Simulation summary

r2SCAN predicts that a (11-1)-oriented surface of two-layer pseudowollastonite (CaSiO3) (outermost layer O, subsurface SiO, O and Ca, from the bulk band edges) has a VBM depth below vacuum of 7.33 eV.
r2SCAN+rVV10 shifted to the HSE06 gap predicts that AgSeCl5 (C2/c) has a calculated absorption threshold measured from the band-gap energy of 0.17 eV, a photon energy hν at the 10 per micron onset of direct absorption of 2.86 eV, an optical absorption coefficient for vertical transitions at a wavelength of 589 nm of 0.00 per μm and a η_max of an ideal 0.5 μm thick solar cell (direct transitions only) of 7.4 %.
r2SCAN gives trigonal ordered ZnS0.25Te0.75 (#156) an E_form of -0.61 eV/atom.
r2SCAN predicts that MgHf2O5 (Cmcm) has a maximum phonon frequency of 799 cm-1, a highest Γ-point LO phonon wavenumber of 799 cm-1, a ⟨ωph⟩ of 362 cm-1, a first-moment Debye temperature of 694 K, a largest phonon DOS gap of 0 cm-1 and a zero-point vibrational energy of 67.3 meV/atom.